compound; space group; theory; remark; result
hexagonal YPt4Ga6; P-6m2, no. 187; DFT-r2SCAN; -; unit cell volume (11 atoms) 185.6 Å³
tetragonal Sc3RuAg2; P4/mmm, no. 123; MS-B86bl; -; "unit-cell volume (Z = 1) 113.5 Å³; volume per atom 18.92 Å³"
monoclinic Cu3Al10Se17; C2, no. 5; DFT-r2SCAN; -; unit-cell volume (60 atoms) 1419 Å³
trigonal Rb2Tl2V2O7; P-3m1, no. 164; r2SCAN+U; -; volume of the conventional unit cell (13 atoms) 246.3 Å³
rhombohedral Li2Cr3NbO8; R-3m, no. 166; MACE-MPA-0 (machine-learned potential); not the ground state; unit cell volume (hexagonal axes, Z = 3) 463.8 Å³
monoclinic CuAl3; C2/m, no. 12; MACE-MPA-0 (machine-learned potential); -; "volume of the conventional unit cell 120.6 Å³; number of atoms in the cell 8"
vysotskite (PdS); P42/m; DFT-HSE06; -; unit cell volume (Z = 8) 274.7 Å³
monoclinic CsSb2F7; C2, no. 5; DFT-r2SCAN; -; volume of the conventional unit cell (20 atoms) 375.4 Å³
cubic In3Bi; Fm-3m, no. 225; PET-MAD-S 1.6 (machine-learned potential); -; "unit-cell volume 448.9 Å³; number of atoms in the cell 16; volume per atom 28.05 Å³"
triclinic ordered Hf0.5Ti0.5S3; P-1, no. 2; r2SCAN+rVV10; -; "unit cell volume (16 atoms) 312.5 Å³; volume per atom 19.53 Å³"
orthorhombic WMoN2; Pmm2, no. 25; vdW-DF-cx; -; "cell volume 40.56 Å³; number of formula units Z 1; volume per atom 10.14 Å³"
monoclinic InGeGaTe3; C2, no. 5; DFT-PBEsol; -; "cell volume 317.2 Å³; number of atoms in the cell 12"
anatase titanium dioxide; -; DFT-PBEsol; -; volume of the unit cell (Z = 4) 136.2 Å³
orthorhombic In5Sb3Se3; Pmm2, no. 25; r2SCAN+SOC; -; unit-cell volume (Z = 1) 376.9 Å³
tetragonal Pd3As; I-4, no. 82; B3LYP; -; cell volume V (32 atoms) 516.8 Å³
rhombohedral Cd2Zn3STe4; R3m, no. 160; PET-OMAD-S+D3(BJ) (machine-learned potential); -; "cell volume (hexagonal axes) 824.8 Å³; number of atoms in the cell 30; volume per atom 27.49 Å³"
NaLiTiF6; P312; WC; -; "cell volume 105.2 Å³; number of atoms in the cell 9"
LiPdGa2; Fm-3m; MACE-MPA-0 (machine-learned potential); -; cell volume (Z = 4) 236.2 Å³
W4C2SiGe; P-6m2; DFT-HSE06; -; "volume of the conventional unit cell 103.7 Å³; number of formula units Z 1"
tetragonal NaCuAl2Si; I4/mmm, no. 139; DFT-r2SCAN; -; unit cell volume (Z = 4) 347.8 Å³
orthorhombic Ga5As2Sb3; Imm2, no. 44; PET-OMat-S (machine-learned potential); -; "unit cell volume 548.3 Å³; number of formula units Z 2"
tetragonal SrMgZnSi2; P4_2/mmc, no. 131; TM; -; volume of the unit cell (Z = 2) 200.7 Å³
Nd2V3O10; I4/mmm; DFT-r2SCAN; -; "volume of the conventional unit cell 358.5 Å³; number of formula units Z 2; volume per atom 11.95 Å³"
monoclinic Ag5Fe3Al2S10; C2, no. 5; DFT-r2SCAN; -; unit cell volume (Z = 2) 840.4 Å³
trigonal Ir7Rh2; P-31m, no. 162; DFT-r2SCAN; -; "volume of the conventional unit cell (Z = 1) 126.8 Å³; volume per atom 14.09 Å³"
orthorhombic ZrMo3N4; Cmmm, no. 65; DFT (LDA); -; "volume of the unit cell 162.3 Å³; number of formula units Z 2"
rhombohedral LiPdCl3; R3c, no. 161; r2SCAN+rVV10; -; "volume of the unit cell (hexagonal axes) 585.9 Å³; number of formula units Z 6; volume per atom 19.53 Å³"
In2TeSe; Cm; optB88-vdW; -; "unit cell volume 816.2 Å³; number of formula units Z 6; volume per atom 34.01 Å³"
Sc6P3Sb2Bi; C2/m; DFT-r2SCAN; -; "conventional cell volume 532.2 Å³; number of atoms in the cell 24; volume per atom 22.17 Å³"
tetragonal Ti6PdAu; P4/mmm, no. 123; DFT-r2SCAN; -; "unit cell volume 132.5 Å³; number of atoms in the cell 8"
monoclinic Ba6Co6O17; Cm, no. 8; r2SCAN+U; -; "unit-cell volume 805.6 Å³; number of atoms in the cell 58"
hexagonal germanium dioxide; -; RPBE; -; unit cell volume (Z = 3) 133.7 Å³